Simulation summary

Calculations on Sr₃Pd₇Al₂ [R3̄m] with PET-OMat-S (machine-learned potential) yield a cell volume (hexagonal axes) of 719.8 Å³ and a number of atoms in the cell of 36. With r²SCAN, we obtain for Sr₄SnPbO₈ [C2/m] a volume of the conventional unit cell of 434.3 Å³ and a number of atoms in the cell of 28. Calculations on NbCuCo₄ [F4̄3m] with HSEsol yield a unit-cell volume (Z = 4) of 293.0 Å³. Calculations on δ-GaSe [P6₃mc] with HSE06+D3 yield a unit cell volume of 378.1 Å³ and a number of atoms in the cell of 16. Calculations on Ta₆C₅ [C2/m] with vdW-DF3-opt2 yield a cell volume of 262.8 Å³ and a number of atoms in the cell of 22. With PBE+D3(BJ), we obtain for As₂SeTe₂ [R3̄m] a unit cell volume (hexagonal axes) of 382.4 Å³ and a number of atoms in the cell of 15. Calculations on Sc₂Pt₈P [P4/mmm] with GGA-PBEsol yield a conventional cell volume (Z = 1) of 168.8 Å³ and a volume per atom of 15.35 Å³. Calculations on LaLu2BiO6 [R3] with GGA-PBE yield a unit cell volume (hexagonal axes) of 462.9 Å³ and a number of atoms in the cell of 30. With GGA-PBEsol, we obtain for In3Ti3AlAs7 [R3m] a unit cell volume (hexagonal axes, Z = 3) of 1002 Å³. Calculations on ScIn2S4 [Imma] with r²SCAN yield a unit cell volume of 654.3 Å³ and a number of formula units Z of 4. Calculations on Ca₃Se₂Cl₂ [R3̄m] with r²SCAN+rVV10 yield a unit cell volume (hexagonal axes) of 552.7 Å³ and a number of atoms in the cell of 21. Calculations on defect chalcopyrite CdGa₂Te₄ with r²SCAN+rVV10 yield a cell volume (Z = 2) of 447.4 Å³. Calculations on AgGaCl₄ [P4̄2c] with r²SCAN+rVV10 yield a volume of the unit cell of 331.0 Å³, a number of atoms in the cell of 12 and a volume per atom of 27.58 Å³. With LDA, we obtain for NaN₃ [C2/m] a volume of the conventional unit cell (8 atoms) of 101.7 Å³ and a volume per atom of 12.72 Å³. Calculations on YRu2AsSi [I4mm] with r²SCAN yield a unit-cell volume (Z = 2) of 168.9 Å³ and a volume per atom of 16.89 Å³. Calculations on Ag₂ReI₂Cl₄ [I4/mmm] with r²SCAN+rVV10 yield a unit cell volume of 486.9 Å³ and a number of formula units Z of 2. Calculations on KHgBr [P4/nmm] with r²SCAN+rVV10 yield a conventional cell volume (6 atoms) of 204.0 Å³ and a volume per atom of 34.00 Å³. With PET-OMAD-S (machine-learned potential), we obtain for Cs₂PbCl₆ [I4/mmm] a volume of the conventional unit cell (Z = 2) of 567.0 Å³ and a volume per atom of 31.50 Å³. With r²SCAN, we obtain for Na₄ZnAs₂ [R3̄m] a volume of the unit cell (hexagonal axes) of 561.1 Å³ and a number of formula units Z of 3. Calculations on YPSe₃ [P1̄] with r²SCAN+rVV10 yield a unit cell volume of 253.6 Å³ and a number of atoms in the cell of 10. Calculations on pyrochlore Lu₂Ru₂O₇ with r²SCAN yield a unit cell volume of 1016 Å³ and a number of formula units Z of 8. Calculations on CoPdNi [P3m1] with GGA-PBE yield a cell volume (3 atoms) of 37.77 Å³. Calculations on Cr2NbTe6 [P-31m] with r²SCAN+rVV10 (remark: not the ground state) yield a volume of the unit cell of 245.5 Å³, a number of atoms in the cell of 9 and a volume per atom of 27.27 Å³. With r²SCAN, we obtain for Li₂LuGa [Fm3̄m] a unit-cell volume (16 atoms) of 269.4 Å³ and a volume per atom of 16.84 Å³.